Simulation summary

| formula | symmetry | case | theory | remark | result |
|---|---|---|---|---|---|
| LaCuAl6 | #123 | - | r²SCAN | - | mean Bader charge on lanthanum atoms 1.34 e; mean Bader charge on copper atoms -2.20 e; mean Bader charge on aluminum atoms 0.24 e |
| Cu2HgSn2O4 | P1 | - | r²SCAN+rVV10 | - | net magnetic moment μ 0.00 μB per atom |
| SrNbO3 | Pnma | - | r²SCAN | - | real part ε_1 of the complex permittivity for 633 nm light -1.4; imaginary part of the dielectric constant at a wavelength of 633 nm 0.39 |
| LiSrYS3 | #12 | - | r²SCAN | - | atomic volume 22.6 Å³ per atom |
| Ba2TiGeO6 | #123 | - | r²SCAN | - | atomic volume 12.4 Å³ per atom |
| Sr3AlO | #221 | in the unit cell of Sr3InO | LDA | - | density of electronic states g(E) within roughly 0.2 eV on either side of the Fermi level 1.037 states/eV per atom |
| ZrZn3 | #194 | neutral zinc monovacancy, supercell of 24 atoms | mBEEF | - | density of electronic states g(E) within roughly 0.4 eV on either side of the Fermi level 0.431 states/eV per atom |
| pyrite-type platinum dioxide | - | - | GGA-PBEsol | - | atomic volume 9.8 Å³ per atom |
| Sn2TeSe6 | C2/m | Se vacancy, site 4i at 0.17 0 0.09, in the growth that favours it most | r²SCAN+rVV10 with HSE06 band edges | further charges may be stable | E_form (E_F at midgap) 1.49 eV |
| ordered In0.625Al0.375P | #160 | - | GGA-PBEsol | - | hole eff. mass (directional harmonic avg.) 0.255 m_e; shear modulus (VRH average) 36.20 GPa; Young's modulus (Voigt–Reuss–Hill average) 93.26 GPa; single-crystal elastic constant C11 128.3 GPa; single-crystal elastic constant C12 49.02 GPa |
| YbAl3AmO7 | #35 | - | r²SCAN | - | Yb 5d contribution to N(E_F) in states per eV per Yb atom 0.023; Yb 4f contribution to N(E_F) in states per eV per Yb atom 5.18; Al 3p contribution to N(E_F) in states per eV per Al atom 0.006; Am 6d contribution to N(E_F) in states per eV per Am atom 0.078; Am 5f contribution to N(E_F) in states per eV per Am atom 4.83; O 2p contribution to N(E_F) in states per eV per O atom 0.038 |
| MgAg2SnTe4 | I-4 | +1.2% uniaxial strain along [100] | MACE-MPA-0 (machine-learned potential) | - | total energy per atom referenced to zero strain 0.260 meV per atom; tension-positive uniaxial stress 0.204 GPa |